SmRhP (#109) was studied in PBEsol, quasi-harmonic to first order, where its mean linear thermal expansion from 300 to 1000 K by PBEsol equals 8.5 10⁻⁶/K, its mean linear thermal expansion at 300 K by PBEsol equals 7.9 10⁻⁶/K and its mean Grüneisen parameter at 300 K by PBEsol equals 1.56.
PmTmMg₂ (#225) was studied in PBEsol, quasi-harmonic to first order, where its mean linear thermal expansion from 300 to 1000 K by PBEsol equals 15.8 10⁻⁶/K, its mean linear thermal expansion at 300 K by PBEsol equals 14.8 10⁻⁶/K, its mean Grüneisen parameter at 300 K by PBEsol equals 1.23 and its thermal pressure coefficient at 300 K by PBEsol equals 1.89 MPa/K.